DFT results

We ran HSE on CsAlS<sub>2</sub> (R-3m, No. 166) and found that its theoretical density is 4.040 g cm⁻³, its average distance from each atom to its closest neighbor is 2.707 Å, its lattice parameter a is 3.681 Å, its c lattice constant is 23.54 Å and its average distance from the Al site to its 6 nearest neighbors is 2.477 Å. When hexagonal gadolinium(III) oxide(11-20) (P-3m1, No. 164) (t<sub>film</sub> = 5.6 Å) is calculated with PBEsol+SOC, the net magnetic moment μ is 2.78 μB per atom. We ran r²SCAN on Hf<sub>4</sub>AuAlC<sub>2</sub> (P-6m2, No. 187) and found that its Al-site V<sub>zz</sub> is -5.23 ×10²¹ V/m², its Al-site field-gradient asymmetry parameter is 0.00, its absolute value of the nuclear quadrupole coupling constant of aluminum is 18.5 MHz, its Al NQR frequency ν<sub>NQR</sub> (highest line) is 5.56 MHz, its C-site V<sub>zz</sub> is 0.24 ×10²¹ V/m² and its C-site field-gradient asymmetry parameter is 0.00. We ran r2SCAN+rVV10 on La<sub>3</sub>PS<sub>6</sub> (Cmc2<sub>1</sub>, No. 36) and found that its 44 component of the elastic stiffness tensor in Voigt notation is 14.5 GPa, its 55 component of the elastic stiffness tensor in Voigt notation is 8.2 GPa and its 66 component of the elastic stiffness tensor in Voigt notation is 21.9 GPa. When Y<sub>6</sub>Cu<sub>5</sub>Al (Cmmm, No. 65) is calculated with r²SCAN, the Y 4d contribution to N(E<sub>F</sub>) in states per eV per Y atom is 0.70, the Cu 3d contribution to N(E<sub>F</sub>) in states per eV per Cu atom is 0.082 and the Al 3p contribution to N(E<sub>F</sub>) in states per eV per Al atom is 0.48. We ran r2SCAN+rVV10 shifted to the HSE06 gap on C14H13BrO4 (P-1) and found that its refractive index at 589 nm nearly normal to the bc plane is 1.61, its refractive index at 589 nm in a direction 48° from the b axis is 1.77 and its principal refractive index at 589 nm (axis inclined 39° to c) is 2.11. When melt-quenched amorphous silicon yttrium strontium oxide (Y/(Si+Y+Sr) = 0.24, Sr/(Si+Y+Sr) = 0.08) is calculated with r2SCAN+rVV10 (remark: a learned potential made the glass; this method failed its lab check; its conductivities tend to be low), the thermal conductivity at 100 K from Allen-Feldman theory is 0.400 W/m·K, the thermal conductivity at 150 K from Allen-Feldman theory is 0.530 W/m·K, the thermal conductivity at 200 K from Allen-Feldman theory is 0.618 W/m·K, the thermal conductivity at 250 K from Allen-Feldman theory is 0.682 W/m·K, the thermal conductivity at 400 K from Allen-Feldman theory is 0.796 W/m·K and the thermal conductivity at 500 K from Allen-Feldman theory is 0.838 W/m·K. When a bismuth dopant on a tin site in a sheet of Sn<sub>2</sub>GeS<sub>2</sub>Se<sub>4</sub> (Bi doping level: 25%) is calculated with TASK (remark: doubtful), the total magnetization of the cell is 0.333 μB and the maximum site-projected spin moment is 0.045 μB. When a fluorine dopant on a selenium site in Zn<sub>3</sub>TeSe<sub>2</sub> (Cc, No. 9) (4a position (0.39, 0.25, 0.63), optimal growth conditions for forming this defect) is calculated with r2SCAN+rVV10 with HSE06 band edges, the formation energy (E<sub>F</sub> = E<sub>g</sub>/2) is 1.47 eV. We ran SevenNet-l3i5 (machine-learned potential) on CoPd (Pmma, No. 51) (biaxially strained by -1.5% in the (001) plane) and found that its energy relative to the unstrained structure is 4.504 meV per atom and its average in-plane stress (σ<sub>xx</sub> + σ<sub>yy</sub>)/2 (tensile > 0) is -3.578 GPa. We ran BSE on r2SCAN on AgAuCl4 (C2/c) and found that its linear dichroism in Cl K-edge XAS is 0.55 Mb and its redshift of the first chlorine K-edge peak from the conduction band onset by the Bethe-Salpeter equation is 1.8 eV. We ran GGA-PBEsol on BaInGaO<sub>4</sub> (Imma, No. 74) and found that its m<sub>e</sub>* is 0.28 m_0.